DFT results

compound & symmetry & functional & result \\
\hline
BaCaAg2Sn2 & Imm2 & r2SCAN & volume of the unit cell 331.1 Å³; number of formula units Z 2; volume per atom 27.59 Å³ \\
La2LuAl3O9 & Cmmm & r2SCAN & unit cell volume (Z = 2) 314.5 Å³ \\
Mg2SiGeSb4 & I-4 & AM05 & unit cell volume (16 atoms) 493.5 Å³ \\
Sn3Te4 & R-3m & LDA & cell volume V (hexagonal axes) 648.9 Å³; number of formula units Z 3 \\
Ti2Se & P63/mmc & HISS & unit cell volume (Z = 2) 101.8 Å³; volume per atom 16.97 Å³ \\
CrCuTe4 & P2/m & HSEsol & unit cell volume (6 atoms) 154.0 Å³; volume per atom 25.66 Å³ \\
Zr2GeSiO8 & P-4m2 & AM05 & conventional cell volume 297.0 Å³; number of atoms in the cell 12; volume per atom 24.75 Å³ \\
Y5Sc3As7P & R3m & PBEsol & cell volume (hexagonal axes) 1060 Å³; number of atoms in the cell 48 \\
Ta4FeP & P4/mcc & r2SCAN & unit cell volume 187.3 Å³; number of formula units Z 2; volume per atom 15.61 Å³ \\
Li2CuO2 & C2/c & LDA & unit-cell volume 193.1 Å³; number of atoms in the cell 20 \\
CeAsS & Pnma & r2SCAN+rVV10 & volume of the unit cell (12 atoms) 271.2 Å³ \\
Ni4N & P-43m & PBEsol & cell volume V 51.55 Å³; number of atoms in the cell 5; volume per atom 10.31 Å³ \\
MgLaAgGa2 & I-4m2 & r2SCAN & conventional cell volume 216.4 Å³; number of atoms in the cell 10 \\
ZrPdPtTl & F-43m & r2SCAN & unit cell volume 293.7 Å³; number of atoms in the cell 16 \\
AgSn & P4/mmm & PET-MAD-S 1.6 (machine-learned potential) & unit cell volume (Z = 1) 43.23 Å³; volume per atom 21.61 Å³ \\
SiPN3 & Cm & r2SCAN & cell volume 220.8 Å³; number of formula units Z 4 \\